## rhombohedral MgCd2Zn2Te5 (#160)
DFT (PBEsol) results
volume of the unit cell (hexagonal axes): 943.0 Å³
number of formula units Z: 3

## rhombohedral Sr4ZrO6 (#167)
SevenNet-l3i5 (machine-learned potential) results
unit cell volume (hexagonal axes): 1075 Å³
number of atoms in the cell: 66

## orthorhombic Na2O (#62)
DFT (PBEsol) results
unit cell volume (Z = 4): 158.3 Å³

## rhombohedral Bi2S3 (#167)
DFT (PBEsol) results
volume of the unit cell (hexagonal axes, Z = 6): 815.3 Å³
volume per atom: 27.18 Å³

## tetragonal HfTiZnIn (#99)
hybrid DFT (HSE06) results
volume of the conventional unit cell (Z = 1): 74.08 Å³
volume per atom: 18.52 Å³

## trigonal CrTi3Se6S2 (#164)
r2SCAN+rVV10 results
volume of the unit cell (Z = 1): 248.2 Å³

## trigonal In2AlP2As (#164)
hybrid DFT (HSE06) results
unit cell volume (6 atoms): 118.4 Å³
volume per atom: 19.73 Å³

## CaRu2Zn3 (P6/mmm)
DFT (r2SCAN) results
volume of the unit cell: 99.30 Å³
number of formula units Z: 1

## TeMoO6 (P4/mmm)
DFT (PBE) results
cell volume V (8 atoms): 118.0 Å³
volume per atom: 14.75 Å³

## orthorhombic KAgCO3 (#73)
DFT (r2SCAN) results
unit-cell volume (48 atoms): 688.8 Å³

## cubic Sr6SnO8 (#225)
SevenNet-0 (machine-learned potential) results
conventional cell volume (Z = 4): 1067 Å³
volume per atom: 17.78 Å³

## rhombohedral InGaAl2Se6 (#146)
DFT (PBEsol) results
unit-cell volume (hexagonal axes): 655.2 Å³
number of formula units Z: 3